Formula & Symmetry & Theory & Result \\
\hline
Sr$_3$Al$_2$SnSi & Imm2 & r²SCAN & electrons per atom (filled shells, Si 3p) 3.7; band centre from the Fermi level (filled shells, Si 3p) -2.05 eV \\
C$_{26}$H$_{24}$CoN$_{10}$O$_4$S$_4$ & P$\bar{1}$ & r2SCAN+rVV10 & electrons per atom (filled shells, Co 3d) 7.2; band centre from the valence band top (filled shells, Co 3d) -2.01 eV; electrons per atom (filled shells, C 2p) 2.4; band centre from the valence band top (filled shells, C 2p) -5.97 eV; electrons per atom (filled shells, O 2p) 5.0; band centre from the valence band top (filled shells, O 2p) -5.37 eV \\